Computed values

| formula | space group | method | L* (CIELAB colour) | a* (CIELAB colour) | b* (CIELAB color) | C* |
|---|---|---|---|---|---|---|
| ZrHf2ScP4 | P2/m | DFT (r2SCAN) | 66 | 1 | -2 | 2 |
| Zn2Mg2Sr | C2/m | DFT (r2SCAN) | 82 | 3 | -3 | 5 |
| Rh4LaAs3 | P4/mmm | DFT (r2SCAN) | 77 | 3 | 3 | 4 |
| Zn3Rh3Sb | R-3m | DFT (r2SCAN) | 82 | -1 | 6 | 6 |
| Sn3Ir2Ti3 | P-62m | DFT (r2SCAN) | 79 | 0.00 | 5 | 5 |
| CaYPt2Ga2 | P-3m1 | DFT (r2SCAN) | 78 | 4 | 12 | 13 |
| Hf2ZrRu3 | P-3m1 | DFT (r2SCAN) | 76 | 2 | 4 | 4 |
| Sn2GaMg | P4/mmm | DFT (r2SCAN) | 93 | 2 | 0.00 | 2 |
| Sn4GaMg3Sr2 | P-4m2 | DFT (r2SCAN) | 77 | 3 | -9 | 9 |
| GaLa4SbN | Cmcm | r2SCAN+rVV10 | 70 | 0.00 | 4 | 4 |
| Ti3NbS8 | R-3m | r2SCAN+rVV10 | 69 | -2 | 24 | 24 |
| ZnZr2P | Amm2 | DFT (r2SCAN) | 72 | 5 | 1 | 5 |